- Na2BeGeP2 (P3m1), lattice fixed to that of Na2BeGeAs2: r²SCAN median optical excitation energy 3.942 eV